Simulation summary

Compound; Space group; Method; Result
NaSeO2Br; P2_1/m, No. 11; r2SCAN meta-GGA; conventional cell volume (10 atoms) 182.3 Å³
Zn2CdMgO4; Pm, No. 6; GGA-PBE; "conventional cell volume 107.3 Å³; number of formula units Z 1; volume per atom 13.41 Å³"
V2O5 (vanadium pentoxide); I4/mmm, No. 139; r2SCAN meta-GGA; conventional cell volume (Z = 2) 212.3 Å³
TiAg2TeO6; R3, No. 146; r²SCAN+rVV10; "conventional cell volume (hexagonal axes) 389.1 Å³; number of formula units Z 3; volume per atom 12.97 Å³"
ZnCs2H4; I4/mmm, No. 139; rev-vdW-DF2; "conventional cell volume 257.7 Å³; number of formula units Z 2"
IrBaK2O5; Immm, No. 71; r2SCAN meta-GGA; conventional cell volume (18 atoms) 287.3 Å³
Zn3PbTe4; R3m, No. 160; GGA-PBEsol; "conventional cell volume (hexagonal axes, Z = 3) 757.4 Å³; volume per atom 31.56 Å³"
BiYO4; C2/c, No. 15; HSE06 hybrid DFT; "conventional cell volume 313.6 Å³; number of formula units Z 4"
ordered Ga0.4Al0.6N; R3m, No. 160; GGA-PBEsol; conventional cell volume (hexagonal axes, 30 atoms) 325.0 Å³
Ag3ZnCu2Y6; I4mm, No. 107; HSE06 hybrid DFT; "conventional cell volume 554.3 Å³; number of atoms in the cell 24; volume per atom 23.09 Å³"
PuBaTl2Br8; P2/m, No. 10; r²SCAN+rVV10; conventional cell volume (Z = 1) 427.9 Å³
ordered Ge0.5Sn0.5; Pmna, No. 53; GFN1-xTB (tight binding); "conventional cell volume 226.2 Å³; number of atoms in the cell 8"